We ran HSE06 on a thin (100)-oriented layer of Hf2IrCo2 (film thickness ~10 Å, plane indexed on the ordered lattice, Ru replacing the outermost Co atoms) and found that its calculated band gap is 0.00 eV.

When hexagonal Sc4SnC2Sb (P-6m2) is calculated with r²SCAN+SOC, the calculated band gap is 0.00 eV.

When thortveitite-type Y2Si2O7 ((100) plane strained biaxially by +1.5%) is calculated with M05-2X, the calculated band gap is 9.54 eV.

We ran HSE06 on BaRuPb2O6 (R-3) and found that its calculated band gap is 0.00 eV.